{"formula": "monoclinic Ba2WO3F4", "sg": "Cc", "xc": "r2SCAN+rVV10", "net magnetisation [μB per formula unit]": 0.00}
{"formula": "Li3CuFe3O8", "sg": "R-3m", "xc": "r2SCAN+U", "net magnetisation [μB per formula unit]": 0.00}
{"formula": "monoclinic La2MnTiS6", "sg": "P21/c", "xc": "r²SCAN", "net magnetisation [μB per formula unit]": 0.00}
{"formula": "Ba3SrO4", "sg": "P63/mmc", "xc": "r²SCAN", "net magnetisation [μB per formula unit]": 0.00}
{"formula": "rhombohedral AgCo(SeO3)2", "sg": "R3", "xc": "r2SCAN+U", "net magnetisation [μB per formula unit]": 0.00}
{"formula": "Cs2TaBr2Cl4", "sg": "I4/mmm", "xc": "r2SCAN+rVV10", "net magnetisation [μB per formula unit]": 1.00}
{"formula": "monoclinic Ta2WS6", "sg": "Cm", "xc": "r²SCAN", "net magnetisation [μB per formula unit]": 0.00}
{"formula": "lawrencite (FeCl2)", "xc": "r2SCAN0", "remark": "in its own antiferromagnetic order", "net magnetisation [μB per formula unit]": 0.00}